PBE gives ordered Ge0.25Si0.75O2 (space group Immm, No. 71) a volume of the conventional unit cell (24 atoms) of 203.0 Å³.
LDA predicts that Ca2NiPd (space group Immm, No. 71) has a unit cell volume (8 atoms) of 149.6 Å³.
PBEsol predicts that MgZrPdCu (space group F-43m, No. 216) has a cell volume (16 atoms) of 262.9 Å³.
r2SCAN gives Hf7Si (space group P2_1/m, No. 11) a unit cell volume (64 atoms) of 1349 Å³.
PBEsol gives SnHfO3 (space group R3m, No. 160) a unit cell volume (hexagonal axes) of 211.0 Å³ and a number of formula units Z of 3.
rev-vdW-DF2 gives cubic Laves phase CaPt2 a unit cell volume of 452.4 Å³ and a number of atoms in the cell of 24.
r2SCAN gives Cu3TaTe2S2 (space group Cmm2, No. 35) a cell volume V of 376.6 Å³ and a number of atoms in the cell of 16.
r2SCAN predicts that YB (space group Cmcm, No. 63) has a unit cell volume (8 atoms) of 147.8 Å³.